Crystal; Symmetry; Case; Functional; Result
(101) orthorhombic Sr₂Si surface; -; Sr-terminated, with SrSi beneath, from the bulk band edges; r2SCAN; surface ionization potential (IP) 2.4 eV
Mg5SSe4; R3m; -; r²SCAN+D3(BJ)-ATM+SOC; harmonic average of the effective mass of holes over crystal directions 0.686 m_0
Mo₂Ru₃; P3m1, no. 156; at 12 GPa; LDA; computed electronic band gap 0.0 eV
KLuMo₂O₈; Pbcn, no. 60; -; r2SCAN; "optical dielectric constant 3.35; frequency of the lowest Γ-point optical mode 18 cm⁻¹; maximum phonon frequency ω_max at Γ (with NAC) 972 cm⁻¹"